{"compound": "Y3CdN", "space_group": "P4/mmm", "method": "GGA-PBEsol", "volume of the unit cell [Å³]": 107.8, "number of formula units Z": 1}
{"compound": "Ba₂ZrTiO₆", "space_group": "Pmm2", "method": "MACE-MPA-0 (machine-learned potential)", "volume of the unit cell (10 atoms) [Å³]": 145.0}
{"compound": "LiPt₃", "space_group": "Cmmm", "method": "r²SCAN", "volume of the unit cell [Å³]": 115.2, "number of atoms in the cell": 8}
{"compound": "CuSbCl₄", "space_group": "P2/m", "method": "DFT-LDA", "volume of the unit cell [Å³]": 133.9, "number of atoms in the cell": 6}
{"compound": "Ba6SbB3S12", "space_group": "P21/c", "method": "rev-vdW-DF2", "volume of the unit cell (Z = 4) [Å³]": 2218, "volume per atom [Å³]": 25.21}
{"compound": "Au₂PdSn", "space_group": "Fm3̄m", "method": "DFT-LDA", "volume of the unit cell [Å³]": 273.5, "number of atoms in the cell": 16}
{"compound": "Mg₂Sn₃O₈", "space_group": "P6₃mc", "method": "r2SCAN+rVV10", "volume of the unit cell (26 atoms) [Å³]": 311.7}
{"compound": "Zr₁₉N₂₀", "space_group": "P3̄m1", "method": "r²SCAN", "volume of the unit cell (Z = 1) [Å³]": 474.6}
{"compound": "Cu₇Al", "space_group": "Fm3̄m", "method": "r²SCAN", "volume of the unit cell (Z = 4) [Å³]": 376.6}
{"compound": "HfMnRhGe", "space_group": "F-43m", "method": "BEEF-vdW", "volume of the unit cell (16 atoms) [Å³]": 236.3}
{"compound": "Mg₂ScS₃", "space_group": "P3̄m1", "method": "r2SCAN+rVV10", "volume of the unit cell [Å³]": 105.0, "number of formula units Z": 1, "volume per atom [Å³]": 17.50}
{"compound": "tin carbide", "space_group": "R3m", "method": "HSE", "volume of the unit cell (hexagonal axes) [Å³]": 2764, "number of atoms in the cell": 174, "volume per atom [Å³]": 15.88}
{"compound": "Eu2PdPtGe6", "space_group": "Amm2", "method": "HSE", "volume of the unit cell [Å³]": 405.5, "number of atoms in the cell": 20, "volume per atom [Å³]": 20.27}
{"compound": "YHgGa₂Al", "space_group": "F222", "method": "GGA-PBEsol", "volume of the unit cell (20 atoms) [Å³]": 391.2}
{"compound": "Co₂Cu₂AlGaAs₂", "space_group": "Pm", "method": "GGA-PBE", "volume of the unit cell [Å³]": 113.0, "number of formula units Z": 1}
{"compound": "SrCdSi", "space_group": "P63/mmc", "method": "r²SCAN", "volume of the unit cell [Å³]": 159.2, "number of atoms in the cell": 6}
{"compound": "InBiTe", "space_group": "Pnma", "method": "GGA-PBEsol", "volume of the unit cell (Z = 4) [Å³]": 398.6}
{"compound": "RhPt", "space_group": "R-3m", "method": "GGA-PBEsol", "volume of the unit cell (hexagonal axes) [Å³]": 85.66, "number of atoms in the cell": 6}
{"compound": "Mo2IrPt5", "space_group": "Amm2", "method": "OFR2", "volume of the unit cell (16 atoms) [Å³]": 239.4, "volume per atom [Å³]": 14.96}
{"compound": "θ-Al₂Cu", "method": "PET-OMat-S (machine-learned potential)", "volume of the unit cell (12 atoms) [Å³]": 178.5}
{"compound": "V₂SiO₅", "space_group": "Fddd", "method": "r2SCAN+U", "volume of the unit cell (64 atoms) [Å³]": 718.1}
{"compound": "K₂AgFeF₆", "space_group": "I4/mmm", "method": "PBE+U", "volume of the unit cell [Å³]": 331.4, "number of atoms in the cell": 20}
{"compound": "zinc orthostannate", "space_group": "Cmmm", "method": "PBE0", "volume of the unit cell [Å³]": 164.1, "number of formula units Z": 2}
{"compound": "lead selenate", "space_group": "I4₁/a", "method": "r²SCAN", "volume of the unit cell (Z = 4) [Å³]": 344.6, "volume per atom [Å³]": 14.36}